DFT results

## BaCu3F12Li4 in Im-3
DFT (r2SCAN) results
mean atomic volume: 10.7 Å³/atom

## GeN2Ra in Cmce
DFT (r2SCAN) results
distance to the convex hull: 0.0 meV per atom
cohesive energy Ec: 4.32 eV per atom
mass density: 7.76 g/cm3
formation energy E_f calculated with spin–orbit coupling (SOC): -0.593 eV per atom

## Cu2RuS3 in I4/mmm
r2SCAN+rVV10 results
remark: the magnetic order is undecided
largest atom-resolved magnetic moment: 0.14 μB
net magnetization: 0.00 T
magnitude of the spin polarisation P at the Fermi energy: 0.00 %
FM stabilisation energy against the most favourable competing order: 0.0 meV per magnetic atom

## Ga20O48Sc11Tc in F222
r2SCAN0 results
remark: the magnetic order is undecided
largest atom-resolved magnetic moment: 2.65 μB
net magnetization: 0.06 T

## CrV5O12 in C2
r2SCAN+U results
Bader partial charge averaged over Cr sites: 1.92 e
Bader partial charge averaged over V sites: 2.20 e
Bader partial charge averaged over O sites: -1.08 e

## C2H6Hg in P2_1/c
G0W0+BSE results
lowest direct exciton binding energy: 1.106 eV
refractive index at 589 nm including excitonic effects: 1.817

## CuS4SrTa in P2_1/m, positive charge carriers (holes)
HSE06 + SOC results
maximum power factor divided by relaxation time at 300 K: 11 ×10¹⁰ W/(m K² s)
maximum power factor divided by relaxation time at 600 K: 30 ×10¹⁰ W/(m K² s)
maximum power factor divided by relaxation time at 900 K: 41 ×10¹⁰ W/(m K² s)

## AgPt3Y4 in Pm
DFT (r2SCAN) results
44 component of the elastic stiffness tensor in Voigt notation: 38.8 GPa
55 component of the elastic stiffness tensor in Voigt notation: 29.2 GPa
66 component of the elastic stiffness tensor in Voigt notation: 41.1 GPa
15 component of the elastic stiffness tensor in Voigt notation: -0.5 GPa
25 component of the elastic stiffness tensor in Voigt notation: 0.9 GPa
35 component of the elastic stiffness tensor in Voigt notation: -0.8 GPa

## InGaAs2 in P3m1
BEEF-vdW results
remark: without LO-TO splitting
top zone-centre optical mode: 232 cm⁻¹

## CaGa2Pt2 in P4/nmm
DFT (r2SCAN) results
remark: metallic, and in good metals electrons carry most of the heat
B/G: 3.72
compressional wave velocity: 3.98 km/s
shear wave velocity: 1.77 km/s
mean acoustic wave velocity: 2.00 km/s
θ_Debye: 225 K
minimum phonon thermal conductivity: 0.60 W/m-K

## Al2Cl6I2Mn in C2/m
r2SCAN+U+rVV10 shifted to the HSE06 gap results
RI (long-wavelength limit): 1.75
high-frequency dielectric constant ε∞: 3.05
refractive index n (λ = 589 nm): 1.78
long-wavelength Δn: 0.124
optical birefringence at 589 nm: 0.139
Abbe number: 34

## C3N in Cmmm, v_C^0 (site 1 of 2), 32-atom cell
r2SCAN+D3(BJ) results
remark: doubtful: differences from other cells or methods may come from unequal k-meshes, smearings or other settings
maximum local spin moment: 0.423 μB

## Cs2F6RbY in Fm-3m
DFT (r2SCAN) results
remark: has imaginary modes; without LO-TO splitting
top zone-centre optical mode: 492 cm⁻¹

## La2SnZn in P4/mmm
DFT (r2SCAN) results
ΔEf: -0.59 eV per atom

## C2CaIrRu in I-4m2
DFT (r2SCAN) results
DOS at EF: 0.38 per eV per atom

## MgCdTe2 in P-3m1, 3 + 3 superlattice
DFT-LDA results
electronic density of states near the Fermi level (within about 0.4 eV): 0.163 states/eV per atom

## Cl8PaRbTl2 in P2/m
r2SCAN+rVV10 shifted to the HSE06 gap results
RI (long-wavelength limit): 1.85
high-frequency dielectric constant ε∞: 3.41
refractive index n (λ = 589 nm): 1.92
long-wavelength Δn: 0.082
optical birefringence at 589 nm: 0.105
energy at which direct absorption first reaches 1 per micrometre: 2.73 eV

## CaSbF5 in Cc
r2SCAN shifted to the HSE06 gap results
RI (long-wavelength limit): 1.56
high-frequency dielectric constant ε∞: 2.42
refractive index n (λ = 589 nm): 1.57
long-wavelength Δn: 0.058
optical birefringence at 589 nm: 0.064
Abbe number: 43

## BaSc4Zn5 in P4/mmm
DFT (r2SCAN) results
mean Bader basin volume V_Bader of Ba: 27.4 Å3
mean Bader basin volume V_Bader of Sc: 12.6 Å3
mean Bader basin volume V_Bader of Zn: 25.7 Å3

## CdF4Na in P2_1/c
hybrid DFT (HSE06) results
computed min. direct gap: 1.54 eV

## amorphous Zr2Al2O7, O_i
hybrid DFT (HSE06) results
remark: this method missed its lab check; a learned potential made the glass; only 2 of 6 sites gave a value
trap level σ over sites (vertical transition -1 → 0, energies from Ev): 0.14 eV

## BGeNb2 in P6_3/mmc
DFT (r2SCAN) results
free-carrier plasma energy without interband screening: 4.54 eV
smallest principal Drude plasma energy ħω_p: 3.44 eV
lowest bulk plasmon energy: 19.54 eV
solar absorptance of an opaque sample: 48 %
light transmittance τv of a 10 nm layer: 23 %
width of the photon-energy range with hyperbolic dispersion: 0.00 eV

## V8AlGe2 in C2/m
DFT (r2SCAN) results
ΔEf: -0.28 eV per atom

## In3La2Rh2 in C2/m
DFT (r2SCAN) results
DOS at EF: 0.61 per eV per atom

## Cd3S2SeTe3Zn3 in Cm
rSCAN results
remark: doubtful: it includes the strain energy of another functional's geometry
ΔEf: -0.67 eV per atom

## Au2Ba8Zn in P1
DFT (r2SCAN) results
DOS at the Fermi level (SOC included): 0.92 per eV per atom

## LiNaO2 in P-6m2
AM05 results
remark: doubtful: it includes the strain energy of another functional's geometry
enthalpy of mixing ΔH_mix from the P-6m2 end members LiO and NaO: 175.7 meV per atom

## H3NaNi2O10S2 in C2/m
r2SCAN+U results
hole effective mass along the b axis: 1.5 m_e
effective hole mass along a direction 3° from the a axis: 4.6 m_e
effective hole mass along a direction tilted 3° from the normal to the a–b plane: 21 m_e

## CaO4Te in Pbcn, conduction electrons
r2SCAN + SOC results
Seebeck coefficient S at T = 600 K and doping concentration 1e+18 cm⁻³: -514 uV/K
Seebeck coefficient S at T = 600 K and doping concentration 1e+19 cm⁻³: -318 uV/K
Seebeck coefficient S at T = 600 K and doping concentration 1e+20 cm⁻³: -141 uV/K
Seebeck coefficient S at T = 600 K and doping concentration 1e+21 cm⁻³: -37 uV/K

## La2MnO7Sb in Imma
r2SCAN+U shifted to the HSE06 gap results
refractive index at 589 nm for light polarized along a: 2.27
index of refraction for b-polarized light (589 nm): 2.12
nc(589 nm): 2.16

## Au7Mn in Fm-3m
DFT (r2SCAN) results
Au–Au nearest-neighbor distance: 2.91 Å
shortest Mn–Au bond length: 2.91 Å

## AgIn2Zr in P4/mmm
DFT (r2SCAN) results
elastic shear modulus: 48 GPa
tensile modulus: 124 GPa